Calculated properties

1. LaGd4Y3O8Te2F4 in P4mm, gap: own, wavelength: 193, period: 100, width: 30, height: 150: Meep, on r²SCAN wire-grid extinction ratio (ER) at λ = 193 nm 35.9 dB, WGP transmittance at 193 nm 29 %